Task: estimate the DFT-r2SCAN result for zirconium(III) nitride (ZrN) in P63/mmc.
Answer: unit cell volume 48.22 Å³ and number of atoms in the cell 4

Task: estimate the DFT-HSE06 result for NiCo2Pd in P3m1.
Answer: unit cell volume 51.25 Å³ and number of atoms in the cell 4

Q: What does MACE-MPA-0 (machine-learned potential) give for Sb2SC in P63/mmc?
A: The unit cell volume is 153.1 Å³, the number of formula units Z is 2 and the volume per atom is 19.13 Å³.

Task: estimate the r2SCAN+rVV10 result for CaV2B6 in Immm.
Answer: unit cell volume (18 atoms) 173.0 Å³

Q: What does PET-OMat-S (machine-learned potential) give for Au2Ge2S5 in P-3m1?
A: The unit cell volume is 168.0 Å³ and the number of formula units Z is 1.

Task: estimate the DFT-PBEsol result for CuZnCdInS4 in I-4.
Answer: unit cell volume 340.2 Å³ and number of atoms in the cell 16

Task: estimate the DFT-PBEsol result for VGeAs in I4mm.
Answer: unit cell volume 86.43 Å³ and number of atoms in the cell 6

Task: estimate the r2SCAN+rVV10 result for indium monobismuthide (InBi) in P4/nmm.
Answer: unit cell volume 122.1 Å³ and number of atoms in the cell 4

Task: estimate the rev-vdW-DF2 result for BaPb2As2 in R-3m.
Answer: unit cell volume (hexagonal axes) 481.6 Å³ and number of formula units Z 3

Task: estimate the optB88-vdW result for rock-salt cadmium monoxide.
Answer: unit cell volume 106.0 Å³ and number of formula units Z 4

Task: estimate the DFT-r2SCAN result for CuAlF6 in R-3.
Answer: unit cell volume (hexagonal axes) 255.1 Å³ and number of atoms in the cell 24

Q: What does DFT-HSE06 give for NbMoAg2Al4 in P-4m2?
A: The unit cell volume is 128.1 Å³, the number of formula units Z is 1 and the volume per atom is 16.01 Å³.